First-principles data

[r²SCAN with HSE06 band edges] Li₂B₆O₉F₂ (space group Cc), oxygen interstitial: transition level above valence band (+1/0) = 1.59 eV, transition level below conduction band (+1/0) = 6.52 eV, transition level above valence band (0/-1) = 2.96 eV, transition level below conduction band (0/-1) = 5.15 eV
[DFT-PBEsol] La₂B₃C (space group Imm2): lowest optical phonon at the zone centre (negative if imaginary) = 98.27 cm⁻¹
[DFT-PBEsol] CuMn₃N (space group P4̄m2), in the unit cell of Mn₃GaN: net moment = 0.00 μB/atom
[r²SCAN+D3(BJ)] VNa₃O₈ (space group I4̄2m): energy of formation = -1.39 eV/atom
[r²SCAN+rVV10 with HSE06 band edges] AgAcCaTe₃ (space group P2₁/m), calcium-on-actinium antisite defect, defect formation energy minimized over growth conditions: formation energy with Fermi level at valence band top (charge 0) = 1.06 eV, formation energy with Fermi level at valence band top (charge -1) = 1.10 eV
[DFT-r2SCAN] C (space group Fd3̄m), defect pair of a vacancy and a hydrogen interstitial defect (remark: v_C–H_i(-3) may not be converged): transition level above valence band (-2/-3) = 4.73 eV
[r²SCAN+U] SnCrLiCl₆ (space group P3̄1c): band centre from the valence band top (filled shells, Cl 3p) = -2.73 eV
[HSE06 + SOC] C₂H₆BiN₉OS (space group P1̄), free holes: highest power factor over relaxation time (300 K) = 6.3 ×10¹⁰ W/(m K² s), highest power factor over relaxation time (600 K) = 10 ×10¹⁰ W/(m K² s), highest power factor over relaxation time (900 K) = 11 ×10¹⁰ W/(m K² s)
[r²SCAN + SOC] AuSiAs (space group C2), free holes (remark: The undoped crystal's own electrons and holes change the coefficient by 10 μV/K or more up to 10¹⁸ per cm³ at 600 K and up to 10¹⁹ at 900 K, and the second set's often at heavier doping and lower temperature too. Those values hang on the gap, and on giving electrons and holes the same relaxation time. r2SCAN usually makes a gap too narrow. HSE06 gives these bands a gap of 0.78 eV): Seebeck coefficient at 900 K (doping 1e+18 per cm³) = 128 μV/K, Seebeck coefficient at 900 K (doping 1e+19 per cm³) = 385 μV/K, Seebeck coefficient at 900 K (doping 1e+20 per cm³) = 284 μV/K, Seebeck coefficient at 900 K (doping 1e+21 per cm³) = 125 μV/K
[DFT-HSE06] Al₂CdBr₆Cl₂ (space group P3̄): computed band gap = 4.35 eV
[DFT-r2SCAN] Cu₂La₆C (space group P2₁/c), neutral missing carbon atom, C-rich growth conditions: unrelaxed formation energy = 0.80 eV
[DFT-HSE06] TiSnGe₂Te₂ (space group P4mm), +2.4% uniaxial deformation along [001]: lowest optical phonon at the zone centre (negative if imaginary) = 25.66 cm⁻¹